Simulation summary

According to DFT-PBEsol, the MgPtIn(100) surface (I4mm) (film 13.9 angstroms in thickness) has a surface energy per unit area of 1.27 J m⁻².

According to r²SCAN+rVV10, C₁₀H₈N₂O₄ (P2₁) has a formation energy relative to the convex hull of 338 meV atom⁻¹, an atomisation energy per atom of 5.10 eV per atom and a mass density of 1.64 g/cm³.

According to DFT (r2SCAN), crystalline Os₃Ta in contact with HfO₂, with 2 O/nm² at the interface (remark: a learned potential made the glass) has a workfunction of the detached gate metal of 5.122 eV and an ideal work of separation with unrelaxed surfaces of 2.681 J m⁻².

At the DFT (r2SCAN) level, Nb₂Ni₃Pt₄ (C2/m) shows a real part ε1 of the complex permittivity for 633 nm light of 8.6 and an absorptive part ε2 of the complex permittivity for 633 nm light of 32.

According to r²SCAN+U, CuPdO₂ (Fmmm) has a bulk modulus B of 172 GPa.

According to DFT (r2SCAN), LaNi₃PdGa (P2/m) has a C46 of 16.5 GPa.

At the DFT (r2SCAN) level, BaRhSn2Ge (I4mm) shows a Ba 5p orbital occupancy per atom of 6.0, an occupied Ba 5p band center relative to the Fermi level of -13.35 eV, a Rh 4d orbital occupancy per atom of 8.5, an occupied Rh 4d band center relative to the Fermi level of -2.42 eV, a Sn 5s orbital occupancy per atom of 1.5 and an occupied Sn 5s band center relative to the Fermi level of -7.09 eV.

According to DFT (r2SCAN), YZrNi₄Al₂ (P6̄m2) (keeping the ScZrNi₄Al₂ lattice) has an ab-plane electron-phonon resistivity at 300 K of 19.47 μΩ-cm, a ρph(300 K) along c of 36.01 μΩ-cm, an electron-phonon coupling constant λ of 0.382 and an electron mean free path at 300 K of 5.176 nm.

At the r²SCAN+SOC level, n-type carriers in ordered Hg₀.₅Cd₀.₅Te₀.₅Se₀.₅ (R3m) (remark: The undoped crystal's own electrons and holes change the coefficient by 10 μV/K or more up to 10¹⁸ per cm³ at 300 K, up to 10¹⁹ at 600 K and up to 10¹⁹ at 900 K, and the second set's often at heavier doping and lower temperature too. Those values hang on the overlap, and on giving electrons and holes the same relaxation time. r2SCAN can close a real gap. HSE06 gives these bands a gap of 0.10 eV) shows a thermoelectric power (TEP) at 300 K with doping of 1e+18 per cubic centimetre of -59 μV/K and a thermoelectric power (TEP) at 300 K with doping of 1e+19 per cubic centimetre of -55 μV/K.

According to DFT (r2SCAN), Ni₃Zn₂Ge (Cmmm) has a ratio of absorption cross-section to particle volume for a small sphere suspended in water at wavelengths of 400 to 700 nm of 25 μm²/μm³ and a ratio of absorption cross-section to particle volume for a small sphere suspended in water at wavelengths of 700 to 1350 nm of 7.5 μm²/μm³.

According to PET-OMat-S (machine-learned potential), SrRuO₃ (I4/mcm) (biaxially strained by +1% in the (110) plane, cell otherwise fixed) has a lowest optical-branch frequency at the BZ center (negative for an imaginary mode) of -83.79 cm^-1.

According to r²SCAN+rVV10, ordered Ta₅Te₀.₅Se₁.₅ (P4mm) has a real part ε1 of the complex permittivity for 633 nm light of 1.9 and an absorptive part ε2 of the complex permittivity for 633 nm light of 20.

According to LAK, Cs₂PtCl₂Br₂ (Pmm2) has a V/N of 39.4 A^3/atom.

At the DFT (r2SCAN) level, Li₂PbMgCl₆ (R3) shows a nearest-neighbour bond length d(Li–Cl) of 2.45 Å, a nearest-neighbour bond length d(Mg–Cl) of 2.52 Å and a nearest-neighbour bond length d(Pb–Cl) of 2.84 Å.

At the DFT (LDA) level, CuPtO₃ (Cmmm) (remark: doubtful: it includes the strain energy of another functional's geometry) shows a formation energy per atom of -0.82 eV per atom.

According to hybrid DFT (HSE06), CsAgO₂ (Cmcm) has a computed bandgap energy of 2.78 eV.

At the DFT (r2SCAN) level, CaMn₂PN (Cmcm) shows a vib. free energy (50 K) of 50 meV atom⁻¹, a vib. free energy (100 K) of 49 meV atom⁻¹, a vib. free energy (200 K) of 38 meV atom⁻¹, a vib. free energy (298 K) of 19 meV atom⁻¹, a vib. free energy (600 K) of -81 meV atom⁻¹ and a vib. free energy (1000 K) of -271 meV atom⁻¹.

According to r²SCAN+rVV10, CrCoPt₆ (P4mm) (biaxially strained by +2% in the (001) plane, cell otherwise fixed) has a net spin moment of 0.00 μB/atom.

According to DFT (r2SCAN), TlMg(SO₄)₂ (R3̄) has a mh (∥ ab) of 4.0 m_e and a hole mass parallel to the c-axis of 33 m_e.

According to DFT (r2SCAN), MgHfNi₂ (P4/mmm) has a hyperbolic spectral bandwidth Δ(ħω) of 0.00 eV and an avg. Im ε_inter for λ from 800 to 2500 nm of 19.

At the r²SCAN+rVV10 level, Ra₂VSe₄ (P2₁/m) shows a Bader partial charge averaged over Ra sites of 1.51 e, a Bader partial charge averaged over V sites of 1.39 e and a Bader partial charge averaged over Se sites of -1.10 e.

At the DFT (r2SCAN) level, PtCuSb₄ (P2₁/c) shows a bare plasma frequency ωpl of 3.92 eV, a r.m.s. Fermi speed of 5.46 ×10⁵ m/s, a product of resistivity and mean free path of 18.8 ×10⁻¹⁶ Ω m², a lowest Drude plasma frequency of 3.69 eV, a largest principal plasma frequency of 4.04 eV and a ρ0λ along the best axis of 17.3 ×10⁻¹⁶ Ω m².

At the DFT (r2SCAN) level, Mg2Pd6Ag (P42/mnm) shows an electric field gradient (EFG) Vzz at magnesium nuclei of -0.27 ×10²¹ V/m², an asymmetry parameter of the electric field gradient at Mg of 0.70, a magnitude of the Mg quadrupole coupling constant of 1.28 MHz, a highest-frequency Mg NQR line of 0.357 MHz, an electric field gradient (EFG) Vzz at silver nuclei of -5.04 ×10²¹ V/m² and an asymmetry parameter of the electric field gradient at Ag of 0.14.

At the r²SCAN+rVV10 shifted to the HSE06 gap level, SrSn₂Se₃ (Pmc2₁) shows a refractive index n (λ → ∞) of 3.42, a high-frequency dielectric constant ε∞ of 11.7, a refractive index n (λ = 589 nm) of 4.25, a long-wavelength birefringence of 0.213, a double refraction for 589 nm light of 0.593 and a direct absorption onset at α = 1 μm⁻¹ of 1.19 eV.

According to DFT (r2SCAN), RbSc(SO₄)₂ (P3̄m1) has a formation energy relative to the convex hull of 10 meV atom⁻¹, an atomisation energy per atom of 4.99 eV per atom and a mass density of 2.80 g/cm³.

According to DFT (r2SCAN), Yb₃Al₅O₁₂ (Ia3̄d) has a maximum sphere-projected spin moment of 0.92 μB and an energy of the lowest competing magnetic order relative to the lowest altermagnetic order of -0.3 meV per magnetic atom.

At the DFT-PBEsol level, ordered Cs₀.₅K₀.₅ZnSb (P3̄m1) shows a mh* (harmonic average over directions) of 0.085 m_e, a VRH shear modulus G of 18.74 GPa, an E_VRH of 45.74 GPa, a single-crystal elastic constant C11 of 79.51 GPa and a single-crystal elastic constant C12 of 24.83 GPa.

At the SCAN level, HfTa₂WO₁₀ (P4) (pressurized to 10 GPa) shows a computed Eg^dir of 2.174 eV.

At the hybrid DFT (HSE06) level, fluorine replacing selenium (FSe) in AgIn₅Se₈ (P4̄2m) (4n site at (0.28, 0.28, 0.88)) shows an E(+/0) - E_VBM of 1.17 eV and an E_CBM - E(+/0) of 0.02 eV.

At the DFT (r2SCAN) level, the (001) surface of TiNbO4 (Cm) (ending in Nb over O) shows a WF of 3.03 eV.

According to r²SCAN+U, VO₂ (P2₁/c) has a V 3d orbital occupancy per atom of 2.9, an occupied V 3d band center relative to the valence band maximum of -4.02 eV, an O 2p orbital occupancy per atom of 4.9 and an occupied O 2p band center relative to the valence band maximum of -4.43 eV.

According to r²SCAN+SOC, Ca₂ZnO₂Br₂ (I4/mmm) has a magnitude of the valence-band spin splitting of 0.00 meV, an α (VB spin splitting) of 0.00 eV Å, a spin splitting of the conduction band of 0.00 meV and a spin-splitting coefficient αCB of 0.00 eV Å.